Computed values

Sn4In2Mg3 in C2/m by DFT-r2SCAN -> energy above the convex hull 132 meV per atom, E_coh 2.55 eV/atom, DOS at the Fermi level 0.42 per eV per atom, bare electronic specific heat coefficient γ 8.91 mJ/(mol K²), theoretical density 5.82 g/cm3, formation energy per atom including spin-orbit coupling 0.003 eV/atom
NbRu5PtAl5 in I-4m2 by PBEsol+DMFT -> electronic heat capacity coefficient 9.71 mJ/(mol K²)
AlZn4 in R-3m, temperature: 300 by self-consistent phonons (a learned potential corrected by r²SCAN, on DFT's structure as the potential relaxed it when warm) -> vibrational entropy at room temperature from SCPH with an r2SCAN-corrected machine-learning potential 189.5 J/(mol K), temperature above which the structure is dynamically stable by SCPH with a machine-learning potential corrected to r2SCAN 0.0 K, SCPH anharmonicity σ at room temperature excluding zero-point fluctuations (interatomic potential corrected to the r2SCAN level) 0.35
NdRbTe2 in R-3m by r²SCAN+rVV10 -> S_vib at 50 K 37.6 J/(mol K), S_vib at 100 K 89.6 J/(mol K), S_vib at 200 K 153.2 J/(mol K), S_vib at 298 K 192.0 J/(mol K), S_vib at 600 K 261.2 J/(mol K), S_vib at 1000 K 312.0 J/(mol K)
Zn2Cu2Co2ZrHf in P-4m2 by PBEsol+DMFT -> electronic heat capacity coefficient 28.880 mJ/(mol K²)
SnTiSe2 in P-6m2 by DFT-r2SCAN -> energy above the convex hull 87 meV per atom, E_coh 4.14 eV/atom, DOS at the Fermi level 0.41 per eV per atom, bare electronic specific heat coefficient γ 3.88 mJ/(mol K²), theoretical density 5.63 g/cm3, formation energy per atom including spin-orbit coupling -0.883 eV/atom
rock-salt PbTe in Fm-3m by r²SCAN+rVV10 -> S_vib at 50 K 28.2 J/(mol K), S_vib at 100 K 57.0 J/(mol K), S_vib at 200 K 90.0 J/(mol K), S_vib at 298 K 109.6 J/(mol K), S_vib at 600 K 144.2 J/(mol K), S_vib at 1000 K 169.6 J/(mol K) [measured: standard entropy 27.6 cal/(mol K) (single crystal, 298 K)]
Ti4Mn3Ru in Pmmm by DFT-r2SCAN -> energy above the convex hull 1 meV per atom, E_coh 4.65 eV/atom, DOS at the Fermi level 0.65 per eV per atom, bare electronic specific heat coefficient γ 12.24 mJ/(mol K²), theoretical density 6.79 g/cm3
Cu3Sb alloyed with Ni at 4 of 18 Cu positions and Zn at 2 of 6 Sb positions by DFT-r2SCAN -> relative formation volume ΔVf/V_elements -11.9 %, ΔfH -0.00942 eV/atom, formation energy relative to competing phases 0.093 eV/atom
CoRu3Sc4 in Fmmm by PBEsol+DMFT -> electronic heat capacity coefficient 15.728 mJ/(mol K²)
ZnIr3 in Imm2 by DFT-r2SCAN -> energy above the convex hull 0.0 meV per atom, E_coh 5.83 eV/atom, DOS at the Fermi level 0.44 per eV per atom, bare electronic specific heat coefficient γ 4.16 mJ/(mol K²), theoretical density 18.99 g/cm3, formation energy per atom including spin-orbit coupling -0.117 eV/atom
GaO in Immm by DFT-r2SCAN -> S_vib at 50 K 2.6 J/(mol K), S_vib at 100 K 10.2 J/(mol K), S_vib at 200 K 27.2 J/(mol K), S_vib at 298 K 41.6 J/(mol K), S_vib at 600 K 72.4 J/(mol K), S_vib at 1000 K 96.8 J/(mol K)
RhRu2V5 in I4/mmm by DFT-r2SCAN -> energy above the convex hull 50 meV per atom, E_coh 5.52 eV/atom, DOS at the Fermi level 0.97 per eV per atom, bare electronic specific heat coefficient γ 18.24 mJ/(mol K²), theoretical density 8.65 g/cm3
ZrMoGe in Pnma by DFT-r2SCAN -> heat capacity Cv at 50 K 13.8 J/(mol K), heat capacity Cv at 100 K 42.0 J/(mol K), heat capacity Cv at 200 K 63.6 J/(mol K), heat capacity Cv at 298 K 69.3 J/(mol K), heat capacity Cv at 600 K 73.5 J/(mol K), heat capacity Cv at 1000 K 74.4 J/(mol K)
Cu2SrS2 in Pnma by DFT-r2SCAN -> heat capacity Cv at 50 K 42.0 J/(mol K), heat capacity Cv at 100 K 81.5 J/(mol K), heat capacity Cv at 200 K 109.5 J/(mol K), heat capacity Cv at 298 K 117.5 J/(mol K), heat capacity Cv at 600 K 123.0 J/(mol K), heat capacity Cv at 1000 K 124.0 J/(mol K)
GaAlZnSe4 in I-4 by PET-OMAD-S (machine-learned potential) -> mean linear expansion coefficient α at room temperature 10.43 ppm/K, average Grüneisen parameter at room temperature 0.779, isobaric heat capacity at room temperature 163.73 J/(mol K), 298.15 K entropy 243.32 J/(mol K)
Mo2Pr2C3 in P2_1/c by DFT-r2SCAN -> energy above the convex hull 0.0 meV per atom, DOS at the Fermi level 0.36 per eV per atom, bare electronic specific heat coefficient γ 6.02 mJ/(mol K²), theoretical density 7.52 g/cm3
PbOHBr in Pnma by DFT-r2SCAN -> S_vib at 50 K 29.6 J/(mol K), S_vib at 100 K 61.2 J/(mol K), S_vib at 200 K 104.0 J/(mol K), S_vib at 298 K 134.0 J/(mol K), S_vib at 600 K 192.4 J/(mol K), S_vib at 1000 K 238.0 J/(mol K)
CuIrNi2 in Pmm2 by DFT-r2SCAN -> energy above the convex hull 68 meV per atom, E_coh 5.02 eV/atom, DOS at the Fermi level 1.01 per eV per atom, bare electronic specific heat coefficient γ 9.56 mJ/(mol K²), theoretical density 13.1 g/cm3, formation energy per atom including spin-orbit coupling 0.046 eV/atom
Li2RaZn2Ge2 in R-3m by DFT-r2SCAN -> energy above the convex hull 0.0 meV per atom, E_coh 2.63 eV/atom, DOS at the Fermi level 0.23 per eV per atom, bare electronic specific heat coefficient γ 3.85 mJ/(mol K²), theoretical density 5.74 g/cm3, formation energy per atom including spin-orbit coupling -0.439 eV/atom
beta-Cu3Ti by DFT-r2SCAN -> heat capacity Cv at 50 K 21.6 J/(mol K), heat capacity Cv at 100 K 59.2 J/(mol K), heat capacity Cv at 200 K 86.4 J/(mol K), heat capacity Cv at 298 K 93.2 J/(mol K), heat capacity Cv at 600 K 98.0 J/(mol K), heat capacity Cv at 1000 K 99.2 J/(mol K)
Cr3Si-type SnMo3 by PET-OMAD-S (machine-learned potential) -> mean linear expansion coefficient α at room temperature 6.661 ppm/K, average Grüneisen parameter at room temperature 1.875, isobaric heat capacity at room temperature 94.12 J/(mol K), 298.15 K entropy 118.96 J/(mol K)
GaCr in R-3m by DFT-r2SCAN -> energy above the convex hull 59 meV per atom, E_coh 3.23 eV/atom, DOS at the Fermi level 0.34 per eV per atom, bare electronic specific heat coefficient γ 1.58 mJ/(mol K²), theoretical density 6.78 g/cm3
SrPdAl11 in C2/m by DFT-r2SCAN -> energy above the convex hull 53 meV per atom, E_coh 3.70 eV/atom, DOS at the Fermi level 0.34 per eV per atom, bare electronic specific heat coefficient γ 10.5 mJ/(mol K²), theoretical density 3.55 g/cm3